DFT results

AgV4Te8 (F-43m) by r²SCAN+rVV10 => G-modulus 18.2 GPa, E-modulus 48.9 GPa, transverse contraction ratio 0.34, mass density 6.53 g/cm³, incompressibility K 51.8 GPa, A^U 0.02
Ni6PtSb (Fm-3m) by r2SCAN => G-modulus 82.8 GPa, E-modulus 218 GPa, transverse contraction ratio 0.31, mass density 11.3 g/cm³, incompressibility K 196 GPa, A^U 0.37
Ti8N5 (P-4m2) by r2SCAN => G-modulus 105 GPa, E-modulus 271 GPa
Ba3Sr2 (R-3m) by r2SCAN => G-modulus 4.2 GPa, E-modulus 11.0 GPa, transverse contraction ratio 0.30, mass density 3.03 g/cm³, incompressibility K 9.3 GPa, A^U 8.1